DFT results

Within r²SCAN+U, mullite-type YMn2O5 is found to have an average second-order on-site IFC of Y atoms of 206 N/m, an average second-order on-site IFC of Mn atoms of 411 N/m and an average second-order on-site IFC of O atoms of 223 N/m.
Within r2SCAN, Ti3Ni4Bi2Sb2 (titanium nickel bismuth antimonide) [I-42m] is found to have an average second-order on-site IFC of Ti atoms of 153 N/m, an average second-order on-site IFC of Ni atoms of 159 N/m, an average second-order on-site IFC of Bi atoms of 165 N/m and an average second-order on-site IFC of Sb atoms of 190 N/m.
Within r²SCAN+rVV10, Bi2SnSe4 (bismuth tin selenide) [R-3m] is found to have an average second-order on-site IFC of Bi atoms of 83 N/m, an average second-order on-site IFC of Sn atoms of 50 N/m and an average second-order on-site IFC of Se atoms of 68 N/m.
Within r2SCAN, NiCr3S6 (nickel chromium sulfide) [R-3] is found to have an average second-order on-site IFC of Ni atoms of 66 N/m, an average second-order on-site IFC of Cr atoms of 155 N/m and an average second-order on-site IFC of S atoms of 136 N/m.
SrCoN3 (strontium cobalt nitride) [C2/m] was studied in r2SCAN, where its average second-order on-site IFC of Sr atoms equals 94 N/m, its average second-order on-site IFC of Co atoms equals 406 N/m and its average second-order on-site IFC of N atoms equals 464 N/m.
Nb3Sb [Pm-3n] was studied in r2SCAN, where its average second-order on-site IFC of Nb atoms equals 180 N/m and its average second-order on-site IFC of Sb atoms equals 185 N/m.
PrCu3Fe4O12 (praseodymium copper iron oxide) [Im-3] was studied in r²SCAN+U, where its average second-order on-site IFC of Pr atoms equals 184 N/m, its average second-order on-site IFC of Cu atoms equals 355 N/m, its average second-order on-site IFC of Fe atoms equals 228 N/m and its average second-order on-site IFC of O atoms equals 201 N/m.
Mg7NiSi4O16 [P-1] was studied in r²SCAN+U, where its average second-order on-site IFC of Mg atoms equals 169 N/m, its average second-order on-site IFC of Ni atoms equals 213 N/m, its average second-order on-site IFC of Si atoms equals 752 N/m and its average second-order on-site IFC of O atoms equals 298 N/m.